First-principles data

r²SCAN+rVV10 predicts that P42/mnm TiO2(110) on P63/mmc MoSe2(0001) has a W_sep of 0.315 J m-2, a d_min (film–substrate) of 3.10 Å and an interfacial dipole of 0.264 eV.
PBEsol gives CdZn2Se3 in P31m a cell volume per atom of 24.2 Å^3/atom.
DD-RSH-CAM gives a missing O atom in zircon-type TbPO4 (remark: further charges may be stable; 4f levels left out) a (+2/0) charge transition level above the VBM of 4.57 eV, a (+2/0) charge transition level below the CBM of 5.43 eV, a (0/-1) charge transition level above the VBM of 8.40 eV, a (0/-1) charge transition level below the CBM of 1.60 eV, a (-1/-2) charge transition level above the VBM of 8.53 eV and a (-1/-2) charge transition level below the CBM of 1.46 eV.
r2SCAN gives Rh3Ir2Zn in P4/mmm a cell volume per atom of 13.8 Å^3/atom.